r2SCAN+rVV10 with HSE06 band edges gives In vacancy in CuInGeSe4 in I-4 (remark: further charges may be stable) an ε(-/0) − Ev of 0.07 eV, an Ec − ε(-/0) of 1.67 eV, an ε(3-/2-) − Ev of 1.02 eV and an Ec − ε(3-/2-) of 0.71 eV.
r2SCAN with HSE06 band edges gives phosphorus substituting for silicon (P_Si) in Cu2MgSiSe2S2 in Fmm2 an ε(0/+) − Ev of 1.37 eV, an Ec − ε(0/+) of 1.04 eV, an ε(-/0) − Ev of 1.61 eV and an Ec − ε(-/0) of 0.80 eV.
r2SCAN with HSE06 band edges gives lanthanum substituting for barium (La_Ba) in barium tin oxide BaSn2O3 in C2/c (remark: further charges may be stable) an ε(0/+) − Ev of 1.59 eV.
DFT-HSE06 predicts that fluorine substituting for sulfur (F_S) in Ac3Si2S8I in C2/c (frac. coords [0.07, 0.15, 0.54], Wyckoff symbol 8f) has an ε(-/+) − Ev of 2.82 eV and an Ec − ε(-/+) of 1.18 eV.
DD-RSH-CAM gives N on O's site in Ca2HfZrO6 in P21/c (site 4e at 0.14 0.2 0.44) (remark: further charges may be stable) an ε(2+/3+) − Ev of 2.24 eV, an Ec − ε(2+/3+) of 5.02 eV, an ε(0/2+) − Ev of 2.91 eV, an Ec − ε(0/2+) of 4.34 eV, an ε(-/0) − Ev of 3.28 eV and an Ec − ε(-/0) of 3.97 eV.
DFT-HSE06 predicts that a vacancy on the zinc sublattice (V_Zn) in potassium zinc phosphide KZn4P3 in R-3m (6c position, (x, y, z) = (0, 0, 0.2)) has an ε(2-/0) − Ev of 0.35 eV and an Ec − ε(2-/0) of 0.85 eV.
DFT-HSE06 predicts that nitrogen substituting for oxygen (N_O) in lithium tantalum oxide LiTaO3 in Pnma (crystallographic site 8d, x/a = 0.2, y/b = 0.6, z/c = 0.71) has an ε(2+/3+) − Ev of 1.64 eV, an Ec − ε(2+/3+) of 2.60 eV, an ε(-/0) − Ev of 1.76 eV and an Ec − ε(-/0) of 2.48 eV.
DD-RSH-CAM gives hydrogen in an interstitial position (H_i) in yttrium silver selenide YAgSe2 in P212121 an ε(-/+) − Ev of 1.45 eV and an Ec − ε(-/+) of 0.87 eV.
r2SCAN with HSE06 band edges gives lanthanum substituting for strontium (La_Sr) in orthorhombic Sr2Si in Pnma (4c position, (x, y, z) = (0.15, 0.25, 0.58)) (remark: further charges may be stable) an ε(0/+) − Ev of 0.81 eV and an Ec − ε(0/+) of 0.01 eV.
DFT-r2SCAN gives Ga on Si's site next to interstitial H in α-quartz SiO2 in P3221 an ε(0/+) − Ev of -0.19 eV and an ε(2-/0) − Ev of 5.59 eV.
r2SCAN+rVV10 with HSE06 band edges predicts that arsenic substituting for selenium (As_Se) in rocksalt SrSe in Fm-3m has an ε(0/+) − Ev of 0.44 eV, an Ec − ε(0/+) of 2.62 eV, an ε(-/0) − Ev of 1.27 eV and an Ec − ε(-/0) of 1.80 eV.
DFT-HSE06 predicts that argon in an interstitial position (Ar_i) in polar orthorhombic HfO2 in Pca21 (remark: further charges may be stable) has an ε(2-/0) − Ev of 5.07 eV and an Ec − ε(2-/0) of 1.01 eV.
DD-RSH-CAM gives a vacancy on the selenium sublattice (V_Se) in Zn4TeSe3 in R3m (position 3a, x/a = 0, y/b = 0, z/c = 0.56) (remark: further charges may be stable) an ε(0/2+) − Ev of 0.83 eV, an Ec − ε(0/2+) of 1.18 eV, an ε(2-/0) − Ev of 1.78 eV and an Ec − ε(2-/0) of 0.22 eV.
DD-RSH-CAM gives hydrogen in an interstitial position (H_i) in strontium magnesium sulfide SrMg2S3 in P-3m1 an ε(-/+) − Ev of 2.54 eV and an Ec − ε(-/+) of 1.65 eV.
PBE0 gives the aluminum–hydrogen complex (Al_Si–H_i) in hafnon (HfSiO4) an ε(0/+) − Ev of 0.64 eV and an ε(2-/0) − Ev of 5.68 eV.
DFT-HSE06 predicts that nitrogen substituting for oxygen (N_O) in ε-Ag2V4O11 (Wyckoff 4i, at 0.32 0 0.36 in direct coordinates) has an ε(2+/3+) − Ev of 0.98 eV, an Ec − ε(2+/3+) of 0.91 eV, an ε(+/2+) − Ev of 1.00 eV, an Ec − ε(+/2+) of 0.90 eV, an ε(-/+) − Ev of 1.12 eV and an Ec − ε(-/+) of 0.78 eV.
DD-RSH-CAM predicts that an oxygen antisite on the chlorine site (O_Cl) in ScOCl in Pmmn has an ε(0/+) − Ev of 2.04 eV, an Ec − ε(0/+) of 5.80 eV, an ε(-/0) − Ev of 3.20 eV and an Ec − ε(-/0) of 4.65 eV.
r2SCAN+rVV10 with HSE06 band edges predicts that Ba on K's site in KCdSb in P4/nmm (remark: further charges may be stable) has an ε(0/+) − Ev of 0.36 eV and an Ec − ε(0/+) of 0.01 eV.
DFT-r2SCAN predicts that the oxygen–tin complex (O_As–Sn_Ga) in gallium arsenide GaAs has an ε(0/2+) − Ev of 0.01 eV.
DFT-HSE06 predicts that Si vacancy in Cd2Si2AsP3 in C2 (remark: further charges may be stable) has an ε(+/2+) − Ev of 0.57 eV, an Ec − ε(+/2+) of 1.34 eV, an ε(0/+) − Ev of 0.67 eV, an Ec − ε(0/+) of 1.24 eV, an ε(2-/0) − Ev of 1.57 eV and an Ec − ε(2-/0) of 0.34 eV.
DFT-HSE06 predicts that aluminum substituting for silicon (Al_Si) in hydrogenated amorphous silicon, with 10% H (averaged over sites) (remark: this method failed its lab check in oxides; a learned potential made the glass; the carrier often lies away from the defect) has an ε(-/0) − Ev of 0.47 eV and an Ec − ε(-/0) of 1.00 eV.
DFT-HSE06 gives aluminum substituting for silicon (Al_Si) in Ca4MgSi2N6 in Fddd (remark: further charges may be stable) an ε(-/0) − Ev of 0.35 eV and an Ec − ε(-/0) of 3.30 eV.
r2SCAN with HSE06 band edges gives Cl on O's site in M-type LuTaO4 in C2/c (site 8f at 0.16 0.29 0.66) (remark: further charges may be stable) an ε(0/+) − Ev of 4.23 eV and an Ec − ε(0/+) of 1.49 eV.
DFT-HSE06 gives interstitial Ba in BaHgSe2 in Pmc21 (remark: further charges may be stable) an ε(0/2+) − Ev of 1.04 eV and an Ec − ε(0/2+) of 0.52 eV.
DD-RSH-CAM gives a sulfur antisite on the thallium site (S_Tl) in Tl2SiS3 in P-1 (Wyckoff 2i, at 0.06 0.11 0.17 in direct coordinates) an ε(-/+) − Ev of 1.24 eV and an Ec − ε(-/+) of 1.68 eV.
r2SCAN with HSE06 band edges gives interstitial Hf in Bi6HfO8(PO4)2 in C2 (remark: further charges may be stable) an ε(4+/5+) − Ev of 0.70 eV, an Ec − ε(4+/5+) of 3.42 eV, an ε(2+/4+) − Ev of 2.03 eV, an Ec − ε(2+/4+) of 2.08 eV, an ε(+/2+) − Ev of 3.65 eV and an Ec − ε(+/2+) of 0.46 eV.
r2SCAN+rVV10 with HSE06 band edges predicts that a vacancy on the sulfur sublattice (V_S) in Cu2In2Te3S in C2 has an ε(-/0) − Ev of 0.99 eV and an Ec − ε(-/0) of 0.01 eV.
DD-RSH-CAM gives a vacancy on the oxygen sublattice (V_O) in Al3O3N in R-3m an ε(2-/-) − Ev of 7.05 eV and an Ec − ε(2-/-) of 0.26 eV.